{"formula": "CrSe4Te2W2", "sg": "Pc, monoclinic", "case": "for T = 300 K", "xc": "r2SCAN+rVV10", "remark": "metallic, and in good metals electrons carry most of the heat; the lattice part leaves out scattering by electrons, so may be too high", "lattice thermal conductivity [W/m·K]": 22, "phonon thermal conductivity of the isotopically pure crystal [W/m·K]": 23, "κ_lat (grain size 100 nm) [W/m·K]": 10, "lattice contribution to the thermal diffusivity [mm²/s]": 12, "CV per unit volume [MJ/(m³ K)]": 1.75, "anharmonic linewidth/frequency (heat-capacity-weighted, %)": 0.59}
{"formula": "PdPt6Cu", "sg": "Fm-3m", "xc": "r²SCAN", "elastic constant C11 [GPa]": 326, "elastic constant C12 [GPa]": 212, "elastic constant C44 [GPa]": 93.1}